Computed values

compound	method	remark	result
Cr(110)/Nb<sub>2</sub>C(01−12)	r2SCAN+rVV10	-	work of separation 3.70 J/m²; work of adhesion (at most twice the metal's surface energy) 3.70 J/m²; contact angle 80 degrees; spacing 1.95 Å
InP(111)B/MnTe(0001) interface	r2SCAN+rVV10	-	work of separation 0.88 J/m²; shortest distance across 2.45 Å; interface dipole 0.36 eV
Fm-3m Pb(110) on P3121 GaPO4(10-12)	r2SCAN+rVV10	this method failed a lab check: work of separation	work of separation 1.07 J/m²
tetragonal ZrO<sub>2</sub>(100)/Cu<sub>2</sub>ZnSnS<sub>4</sub>(100) interface	r2SCAN+rVV10	-	work of separation 0.491 J/m²; shortest distance across 1.67 Å; interface dipole -1.32 eV
BAs(110)/CaF<sub>2</sub>(110) interface, lattice match 3	r2SCAN+rVV10	-	work of separation 0.563 J/m²; shortest distance across 1.45 Å; interface dipole 2.28 eV
TaB<sub>2</sub>(10-11)/cubic GeTe(100) interface	r2SCAN+rVV10	this method failed a lab check: work of separation	work of separation 1.21 J/m²
TiC(100)/SnF<sub>3</sub>(100) interface	r2SCAN+rVV10	this method failed a lab check: work of separation	work of separation 1.17 J/m²
As<sub>2</sub>Te<sub>3</sub>(100)/Ge(111) interface, lattice match 2	r2SCAN+rVV10	-	work of separation 0.645 J/m²; shortest distance across 2.48 Å; interface dipole -0.344 eV
Os(0001)/MgF<sub>2</sub>(101)	r2SCAN+rVV10	this method failed a lab check: a work of adhesion's change between two substrates	work of separation 0.66 J/m²; work of adhesion (at most twice the metal's surface energy) 0.66 J/m²; contact angle 145 degrees
F-43m InP(110) on Pca21 ZrO2(110)	r2SCAN+rVV10	-	work of separation 0.83 J/m²; shortest distance across 2.19 Å; interface dipole 1.22 eV
FeNi<sub>3</sub>(100)/BaHI(001) interface	r2SCAN+rVV10	this method failed a lab check: work of separation	work of separation 0.799 J/m²
GeSb<sub>2</sub>Te<sub>4</sub>(0001)/Ba<sub>2</sub>TiO<sub>4</sub>(001) interface	r2SCAN+rVV10	-	work of separation 0.291 J/m²; shortest distance across 3.10 Å; interface dipole 0.691 eV
I-42m V3S(110) on P-4m2 Ga2AsP(100) [zincblende (110)]	r2SCAN+rVV10	this method failed a lab check: work of separation	work of separation 2.01 J/m²
LiF(100)/RbPrSe<sub>2</sub>(10-11) interface	r2SCAN+rVV10	-	work of separation 0.211 J/m²; shortest distance across 2.69 Å; interface dipole 0.436 eV
ferroelectric orthorhombic HfO<sub>2</sub>(110)/LiB<sub>3</sub>O<sub>5</sub>(100) interface	r2SCAN+rVV10	-	work of separation 1.94 J/m²; shortest distance across 1.45 Å; interface dipole -1.20 eV
rhombohedral GeTe(11-20)/Y<sub>3</sub>GaO<sub>6</sub>(110) interface	r2SCAN+rVV10	-	work of separation 0.621 J/m²; shortest distance across 1.93 Å; interface dipole 1.88 eV
hexagonal La(0001)/ZnF<sub>2</sub>(100) interface	r2SCAN+rVV10	this method failed a lab check: work of separation	work of separation 2.69 J/m²
P42/mnm IrO2(110) on P4/nmm Ba2OTe(001)	r2SCAN+rVV10	this method failed a lab check: work of separation	work of separation 1.08 J/m²
R-3m PtTe(0001) on F-43m BAs(111)B	r2SCAN+rVV10	this method failed a lab check: work of separation	work of separation 0.75 J/m²
NdS(100)/Cu(111) interface, lattice match 3	r2SCAN+rVV10	-	work of separation 1.62 J/m²; shortest distance across 2.77 Å; contact potential -2.63 eV
LaOF(100)/CuInSe<sub>2</sub>(110) interface	r2SCAN+rVV10	-	work of separation 1.13 J/m²; shortest distance across 1.98 Å; interface dipole -2.42 eV
Nb<sub>4</sub>AlC<sub>3</sub>(0001)/VTc(111) interface	r2SCAN+rVV10	-	work of separation 4.93 J/m²; shortest distance across 2.42 Å; contact potential 0.04 eV
WC(10-11)/Cu<sub>2</sub>SiSe<sub>3</sub>(010) interface	r2SCAN+rVV10	this method failed a lab check: work of separation	work of separation 2.50 J/m²
GdNbO<sub>4</sub>(110)/CdTe(110) interface	r2SCAN+rVV10	-	work of separation 0.45 J/m²; shortest distance across 2.31 Å; interface dipole -1.20 eV